{"compound": "Mg2Pd2Au3", "space_group": "C2/m", "method": "DFT (r2SCAN)", "ω_p [eV]": 6.15, "root mean square (RMS) electron velocity on the Fermi surface [×10⁵ m/s]": 8.87, "bulk resistivity × electron mean free path [×10⁻¹⁶ Ω m²]": 11.9, "smallest principal plasma frequency [eV]": 5.64, "maximum plasma frequency [eV]": 6.85, "electrical resistivity times electron mean free path (ρ·λ) for transport along the best axis [×10⁻¹⁶ Ω m²]": 9.84}
{"compound": "LaMnSbO6", "space_group": "P-31c", "system": "temperature: 300", "method": "DFT (r2SCAN)", "four-phonon scattering rate of heat-carrying phonons normalized to their total rate at room temperature (Boltzmann equation, r2SCAN functional) [%]": 4.9, "r2SCAN BTE mean free path Λ_50 at 50% thermal conductivity accumulation at room temperature [nm]": 21.8}
{"compound": "a-Zn0.7Sn0.18In0.12O1.24", "method": "r²SCAN+rVV10", "remark": "a learned potential made the glass", "dielectric constant (electronic part)": 4.35, "static dielectric constant (electronic + ionic)": 13.8}
{"compound": "Sr9Cr5O18", "space_group": "Cmc2_1", "method": "r²SCAN+U", "effective density of states at the valence band edge at room temperature [cm⁻³]": 4.3e+20, "splitting between the top valence band and the next same-spin band [eV]": 0.00, "separation of the valence-band edges of the two spin channels [eV]": 0.10}
{"compound": "AgCd2GaTe4", "space_group": "I-42m", "system": "Ag and Cd on each other's sites, charge: 0", "method": "r²SCAN+rVV10", "antisite pair formation energy (nearby sites) [eV]": 0.21}
{"compound": "tellurium(IV) oxide (TeO2)", "space_group": "I-42d", "system": "(310) surface", "method": "r²SCAN+D4", "surface energy σ [J m-2]": 0.44}
{"compound": "Na2AcScSe4", "space_group": "P2/m", "method": "DFT (r2SCAN)", "remark": "doubtful", "m_e* [m₀]": 0.73}
{"compound": "PdPoBr2", "space_group": "P2_1/m", "method": "r²SCAN+rVV10", "energy above the ground-state hull [meV per atom]": 0.0, "atomisation energy per atom [eV per atom]": 2.92, "density [g/cm^3]": 7.27, "formation energy per atom including spin-orbit coupling [eV per atom]": -0.413}
{"compound": "NbP2Se8", "space_group": "P-4n2", "method": "r²SCAN+rVV10", "volume [A^3/atom]": 28.1}
{"compound": "ZrMoN2", "space_group": "R-3m", "method": "MACE-MPA-0 (machine-learned potential)", "single-crystal elastic constant C44 [GPa]": 125.5, "Poisson's ratio ν_H in the Hill approximation": 0.360, "speed of sound (longitudinal, polycrystalline) [km/s]": 6.337, "v_t (polycrystal) [km/s]": 2.964, "elastic-constant Debye temperature T_D [K]": 442.6}
{"compound": "ScZrPdAu", "space_group": "F-43m", "method": "DFT (r2SCAN)", "real part of the dielectric function at 633 nm": -5.0, "imaginary relative permittivity (2nk) at 633 nm": 7.3}
{"compound": "Sr2RhZn4Ga3", "space_group": "P-4m2", "method": "DFT (r2SCAN)", "mean Bader basin volume V_Bader of Sr [Å3]": 18.7, "mean Bader basin volume V_Bader of Rh [Å3]": 23.0, "mean Bader basin volume V_Bader of Zn [Å3]": 18.1, "mean Bader basin volume V_Bader of Ga [Å3]": 21.4}